Simulation summary

- tetragonal PdHg (101)/orthorhombic PtO₂ (110) interface: r²SCAN+rVV10 shortest nearest-neighbor distance across the interface 2.07 angstrom, interface dipole barrier -2.58 eV
- Mo1 N4 Ta1 W2(11-20) slab in P-6m2, t_film = 4.3 Å: AM05 calculated band gap 0.00 eV
- As1 Cd1 Ge1 P1 in I2₁2₁2₁: PET-OMAD-S (machine-learned potential) bulk elastic modulus 65 GPa
- Mo3 S4 Se2 Te2 W1 in P3m1, at a temperature of 600 K: r²SCAN+rVV10 (remark: metallic, and in good metals electrons carry most of the heat; the lattice part leaves out scattering by electrons, so may be too high) lattice contribution to the thermal conductivity 20 W m-1 K-1, isotopically pure lattice thermal conductivity 21 W m-1 K-1, phonon thermal conductivity for a grain size of 100 nm 11 W m-1 K-1, lattice thermal diffusivity (D_lat) 9.9 mm²/s, constant-volume heat capacity 1.97 MJ/(m³ K), mode-heat-capacity-weighted average anharmonic linewidth as a percentage of frequency 0.67
- Pb2 Se3 Zn1 in P-3m1: DFT-HSE06 min. optical phonon freq. at Γ (imag. as negative) -42.79 cm^-1
- YZrNi4Al2 in P-6m2: BLYP calculated band gap 0.00 eV
- Gd1 O13 Pb4 Sb3 in R3m: DFT-HSE06 calculated band gap 2.49 eV
- Ag2 Ga1 S4 Y1 in I-4: DFT-PBEsol formation enthalpy -0.85 eV per atom
- EuAu2Ge2 in I4/mmm: DFT-r2SCAN modulus of the germanium nuclear quadrupole coupling e²Qq/h 16.1 MHz, highest-frequency Ge NQR line 2.69 MHz
- As2 O7 Pd2 in C2/c: DFT-r2SCAN C11 148 GPa, C12 37.0 GPa, C13 44.4 GPa, C22 53.4 GPa, C23 52.6 GPa, C33 77.5 GPa
- Mo3 S6 Se2 Ta1 in Pmm2: r²SCAN+rVV10 barycentre of the filled part of the S 3p band referenced to the Fermi energy -3.33 eV
- ZrSn3 in Cmcm: DFT-r2SCAN abs. cross section per particle volume (small sphere in water, 400–700 nm) 11 μm²/μm³, abs. cross section per particle volume (small sphere in water, 700–1350 nm) 3.6 μm²/μm³
- Al3 Ir2 La1 in P6/mmm: MACE-MPA-0 (machine-learned potential) (remark: without LO-TO splitting) highest-frequency Γ mode without LO–TO splitting 294 cm^-1
- Al1 As1 C2 Hf4 in P-6m2: rMS-RPBEl (remark: doubtful: it includes the strain energy of another functional's geometry) formation enthalpy -0.87 eV per atom
- LiAgTiF6 in P-31c: DFT-r2SCAN calculated minimum direct energy gap 2.60 eV
- Pnma YAlO3(001) on Fd-3m Lu2Sn2O7(110), fit 2: r²SCAN+rVV10 with HSE06 band edges valence band lineup (YAlO₃ measured from Lu₂Sn₂O₇) -0.281 eV, conduction band lineup (YAlO₃ measured from Lu₂Sn₂O₇) 2.62 eV
- Co1 H6 K1 Sr1 in F-43m, H vacancy: DD-RSH-CAM (1+/0) donor level above the valence band 3.02 eV, donor ionization energy (1+/0) 3.90 eV, acceptor ionization energy (0/1-) 6.89 eV, (0/1-) acceptor level below the conduction band 0.03 eV
- In₀.₅Al₀.₅As₀.₅₆₂₅Sb₀.₄₃₇₅–In₀.₀₆₂₅Al₀.₉₃₇₅P₀.₀₆₂₅Sb₀.₉₃₇₅ heterointerface, (001) orientation, at the in-plane lattice constant of InAs: HSE06 with spin–orbit coupling conduction band lineup (In₀.₀₆₂₅Al₀.₉₃₇₅P₀.₀₆₂₅Sb₀.₉₃₇₅ measured from In₀.₅Al₀.₅As₀.₅₆₂₅Sb₀.₄₃₇₅) 0.520 eV, valence band lineup (In₀.₅Al₀.₅As₀.₅₆₂₅Sb₀.₄₃₇₅ measured from In₀.₀₆₂₅Al₀.₉₃₇₅P₀.₀₆₂₅Sb₀.₉₃₇₅) -0.148 eV, calculated bandgap of In₀.₅Al₀.₅As₀.₅₆₂₅Sb₀.₄₃₇₅ 1.024 eV, calculated bandgap of In₀.₀₆₂₅Al₀.₉₃₇₅P₀.₀₆₂₅Sb₀.₉₃₇₅ 1.397 eV
- C₈H₁₂O₆P₂ in P2₁/c: r²SCAN+rVV10 conduction-band density-of-states effective mass 4.8 m_0, effective density of states in the conduction band at 300 K 2.6e+20 cm^-3, energy distance from the lowest conduction band to the next 0.00 eV, effective mass (holes) 17 m_0, DOS effective mass m*_DOS (holes) 21 m_0, N_v at 300 K 2.5e+21 cm^-3
- K2 Mo1 O4 in C2/m: DFT-r2SCAN C44 4.6 GPa, C55 8.7 GPa, C66 6.6 GPa, C15 1.3 GPa, C25 2.9 GPa, C35 2.9 GPa
- Ba2Pd3Zn in Pmm2: DFT-r2SCAN C11 64.5 GPa, C12 32.1 GPa, C13 33.0 GPa, C22 92.6 GPa, C23 58.8 GPa, C33 93.3 GPa
- Fe9 Hf1 Y2 in R-3m: DFT-r2SCAN 4d-projected local density of states at the Fermi level per eV per yttrium atom 0.32, 5d-projected local density of states at the Fermi level per eV per hafnium atom 0.51, 3d-projected local density of states at the Fermi level per eV per iron atom 0.51
- As4 Hf2 Sc1 Y1 in P2/m: DFT-r2SCAN CIELAB lightness L* 66, redness (a*) -1, yellowness (b*) -5, CIELAB chroma C* 5
- Cd4 Mg1 O5 in I-4: DFT-r2SCAN fixed-lattice el-ph contribution to dE_g/dT at 300 K -0.37 meV/K, electron-phonon zero-point renormalization of the band gap (fixed lattice) -164 meV, electron-phonon renormalization of the band gap at 300 K (fixed lattice) -235 meV
- O6 Rh1 Ru1 Sn1 in P4₂nm: DFT-r2SCAN average Rh Bader charge 1.64 e, average Sn Bader charge 2.59 e, average Ru Bader charge 1.98 e, average O Bader charge -1.04 e
- N3 O9 Y1 in P2₁/c: r²SCAN+rVV10 electron band mass 4.00 m_0
- Al1 Hf4 Pt1 in I422: DFT-r2SCAN elastic shear modulus 28.6 GPa, Young's modulus (Y) 80.3 GPa, transverse contraction ratio 0.40, ρ_calc 13.1 g/cc, modulus of hydrostatic compression 138 GPa, A^U 1.7
- c-Si, Al–vacancy pair: DFT-r2SCAN lowest energy found relative to the nearest-neighbour configuration for defects 3.85 Å apart in charge state -1 0.81 eV, lowest energy found relative to the nearest-neighbour configuration for defects 4.52 Å apart in charge state -1 1.29 eV, lowest energy found relative to the nearest-neighbour configuration for defects 5.45 Å apart in charge state -1 1.29 eV
- Ga2 Nb1 Ti1 in Amm2: DFT-r2SCAN 3d-projected local density of states at the Fermi level per eV per titanium atom 1.11, 4d-projected local density of states at the Fermi level per eV per niobium atom 0.88, 4s-projected local density of states at the Fermi level per eV per gallium atom 0.008, 4p-projected local density of states at the Fermi level per eV per gallium atom 0.11
- Co1 N3 Rb1 U1 in P2₁/m: DFT-r2SCAN valence-band separation E_v1 − E_v2 within the VBM spin channel 0.11 eV
- Cl10 O7 Si6 in P2₁/m: r²SCAN+rVV10 calculated band gap 6.15 eV
- B4 Mn3 W1 in Pm: DFT-r2SCAN C44 226 GPa, C55 169 GPa, C66 210 GPa, C15 -9.7 GPa, C25 1.3 GPa, C35 -16.2 GPa